DFT results

Compound & Space group & Functional & Remark & Result \\
\hline
AuAlS$_2$ & I-42d, no. 122 & mBEEF & - & volume 20.6 Å³ per atom \\
LaMn2Al2C & P4/mmm & DFT (r2SCAN) & - & electrons per atom (filled shells, La 5d) 2.4; band centre from the Fermi level (filled shells, La 5d) -2.29 eV; electrons per atom (filled shells, La 4f) 0.2; band centre from the Fermi level (filled shells, La 4f) -1.65 eV; electrons per atom (filled shells, Mn 3d) 5.7; band centre from the Fermi level (filled shells, Mn 3d) -2.61 eV \\
CoNiPt$_2$ & P-6m2, no. 187 & PBEsol+DMFT & - & largest lasting moment of a d shell in the paramagnet 1.497 μB; largest instantaneous moment of a d shell 1.870 μB; mass enhancement of the quasiparticles 2.949 \\
Pm-3m CoAl(111) on P-3m1 SrMg2Bi2(0001) & - & r2SCAN+rVV10 with HSE06 band edges & this method failed a lab check: a barrier's change between two metals on one substrate & electron barrier 0.26 eV \\